Simulation summary

crystal & space group & system & theory & result \\
\hline
LaPd2Al8 & C2/m & - & r²SCAN & enthalpy of formation -0.59 eV/atom \\
cubic diamond (C) & - & sulfur on a lattice site & HSE06 & net spin moment at charge +2 0 Bohr magnetons; net spin moment at charge +1 1 Bohr magnetons; net spin moment at charge 0 0 Bohr magnetons; net spin moment at charge -1 1 Bohr magnetons \\